monolayer MoS2 on Cd(10-10) by r2SCAN+rVV10 -> vacuum-level shift ΔE_vac upon sheet adsorption 0.437 eV